Computed values

| Compound | Space group | Theory | Remark | Result |
|---|---|---|---|---|
| Y2GeWO8 | I-4, no. 82 | r²SCAN | - | average electron effective mass 2.80 mₑ |
| Sn2SiSe2S2 | Cm, no. 8 | TASK | doubtful: the cells may differ in a second way, such as a distortion that only some of them made, so their differences needn't come from the stated change | directionally averaged hole effective mass (harmonic mean) 0.568 mₑ |
| MnInHfS3 | Cmcm, no. 63 | r²SCAN | - | first moment of the normalized manganese partial phonon density of states 151 1/cm; first moment of the normalized indium partial phonon density of states 51 1/cm; first moment of the normalized hafnium partial phonon density of states 101 1/cm; first moment of the normalized sulfur partial phonon density of states 246 1/cm |
| ScZrMn4 | F-43m, no. 216 | SevenNet-l3i5 (machine-learned potential) | - | lowest ω_opt(Γ) (< 0 if imaginary) 104.9 1/cm |
| SmRu2B2 | Fddd | r²SCAN | - | electrical resistivity at 300 K 54.0 micro-ohm cm |
| K2Li4BiSb | Pmm2, no. 25 | HISS | - | V/N 28.4 Å³ per atom |
| Rh5PtGa6 | Immm, no. 71 | r²SCAN | - | ⟨V_Bader⟩(Rh) 16.3 Å3; ⟨V_Bader⟩(Pt) 18.5 Å3; ⟨V_Bader⟩(Ga) 10.9 Å3 |
| Bi5CuS8 | C2, no. 5 | r2SCAN shifted to the HSE06 gap | - | calculated optical absorption onset relative to Eg 0.78 eV; photon energy at which the direct absorption coefficient reaches 10 μm⁻¹ 2.13 eV; α_dir(589 nm) 8.9 per μm; photovoltaic efficiency limit of a 0.5 μm film from direct optical transitions 13.3 % |